First-principles data

Ta4V6GeSi [P-3m1] / PET-OMat-S (machine-learned potential) / cell volume V: 179.2 Å³ / number of formula units Z: 1
CaCdGa3 [I-4m2] / HSE / cell volume V (10 atoms): 213.2 Å³